InAlO2 [R-3m] by r²SCAN -> formation energy -2.4 eV per atom